Simulation summary

r2SCAN+rVV10 predicts that the (101) surface of RbBa4Sb3O (I4/mcm) (ending in half a plane of RbBa2 over Sb) has an outward relaxation of surface Rb atoms relative to the slab center of 0.04 Å and an outward relaxation of surface Ba atoms relative to the slab center of -0.30 Å.
r2SCAN gives MnCoRh<sub>4</sub>Ga<sub>2</sub> (P4/mmm) a plasma frequency of 4.09 eV, a root-mean-square Fermi velocity of 5.89 ×10⁵ m/s, a ρ·λ of 21.9 ×10⁻¹⁶ Ω m², a minimum plasma energy ħω_p of 3.99 eV, a maximum plasma energy ħω_p of 4.13 eV and a resistivity × MFP along the best axis of 21.4 ×10⁻¹⁶ Ω m².